First-principles data

Within DFT (r2SCAN), MgPdInSn (P3m1) is found to have a Fermi-level density of states g(EF) in the presence of SOC of 0.33 per eV per atom.
Sc3AgAu2 (P-3m1) was studied in DFT (r2SCAN), where its atomic volume equals 19.5 Å^3/atom.
Within r2SCAN+rVV10, the P4/nmm BaZrN2(001)/Im-3 IrP3(100) interface is found to have a work of separation per unit area of 1.00 J m⁻², a shortest film–substrate distance of 3.26 Å and an interface dipole Δ of -3.58 eV.
Zr2WRh (P4/mmm) was studied in DFT-PBEsol, where its compression modulus equals 182 GPa.
Within DFT (r2SCAN), LaScS3 (Pnma) is found to have a Vzz at the La nucleus of -8.79 ×10²¹ V/m², a La-site field-gradient asymmetry parameter of 0.19, a La quadrupolar coupling magnitude of 43.8 MHz, a highest La NQR frequency of 9.35 MHz, a Vzz at the Sc nucleus of 1.50 ×10²¹ V/m² and a Sc-site field-gradient asymmetry parameter of 0.24.
Within SevenNet-l3i5 (machine-learned potential), YNiAgZn (R3m) is found to have a shear modulus (VRH average) of 24.15 GPa, a polycrystalline Young's modulus (Hill) of 65.77 GPa, a C11 of 129.7 GPa, a C12 of 81.56 GPa, a C13 of 66.07 GPa and a C33 of 75.68 GPa.
Lu2O2Te (P-3m1) (+1% biaxial strain in the (10-10) plane, other dimensions held) was studied in hybrid DFT (HSE06), where its lowest q = 0 optical phonon frequency ν_opt (minus sign if imaginary) equals 96.01 cm⁻¹.
(H3O)ReO4 (P-1) was studied in r2SCAN+rVV10, where its E_hull equals 0.0 meV per atom, its cohesion energy equals 4.63 eV per atom, its mass per unit volume equals 4.47 g/cm³ and its formation energy per atom including spin-orbit coupling equals -1.373 eV per atom.
Within DFT (r2SCAN), Zn3SSeTe (Cm) (+2.25% shear strain between [001] and [010]) is found to have a lowest q = 0 optical phonon frequency ν_opt (minus sign if imaginary) of 63.25 cm⁻¹, an average high-frequency dielectric constant of 6.640 and a long-wavelength refractive index n∞ averaged over polarisation directions of 2.577.
Within r2SCAN+rVV10, CsRb3H4 (I4/mmm) is found to have an average Bader charge of Cs of 0.74 e, an average Bader charge of Rb of 0.78 e and an average Bader charge of H of -0.77 e.
Within HSE06 + spin-orbit coupling, CuGa3As2Se2 (P-4m2) is found to have an undoped electrical conductivity over relaxation time at 600 K of 0.00044 ×10¹⁸ per Ω m s and an undoped electrical conductivity over relaxation time at 900 K of 0.017 ×10¹⁸ per Ω m s.
Cu2ZnSiTe3S (Cm) was studied in r2SCAN + spin-orbit coupling (remark: The undoped crystal's own electrons and holes change the coefficient by 10 μV/K or more up to 10¹⁸ per cm³ at 600 K and up to 10¹⁹ at 900 K, and the second set's often at heavier doping and lower temperature too. Those values, of which some even have their sign reversed, hang on the gap, and on giving electrons and holes the same relaxation time. r2SCAN usually makes a gap too narrow. HSE06 gives these bands a gap of 1.02 eV), where its undoped σ/τ along the least conducting axis at room temperature equals 4.4e-05 ×10¹⁸ per Ω m s, its undoped σ/τ along the least conducting axis at 600 K equals 0.016 ×10¹⁸ per Ω m s and its undoped σ/τ along the least conducting axis at 900 K equals 0.17 ×10¹⁸ per Ω m s.
Within r2SCAN+rVV10 with HSE06 band edges, a vertical GeSe/Sb2Te2Se heterostructure of monolayers (remark: this method failed a lab check: barrier for holes) is found to have a hole barrier from Sb2Te2Se into GeSe of -0.206 eV.
C2H5N11O2 (P-1) was studied in hybrid DFT (HSE06), where its calculated minimum direct energy gap equals 3.30 eV and its calculated Eg^SOC equals 3.30 eV.
Ca3Cu3As2Sb (P-62m) was studied in DFT-PBEsol, where its atomic volume equals 19.2 Å^3/atom.
La2Mg4NiAg (Amm2) was studied in DFT (r2SCAN), where its ħω_p equals 2.96 eV, its square root of the mean-square Fermi velocity equals 3.99 ×10⁵ m/s, its product of resistivity and mean free path equals 23.9 ×10⁻¹⁶ Ω m², its min. plasma freq. equals 2.33 eV, its plasma frequency along the direction where it is highest equals 3.64 eV and its electrical resistivity times electron mean free path (ρ·λ) for transport along the best axis equals 16.7 ×10⁻¹⁶ Ω m².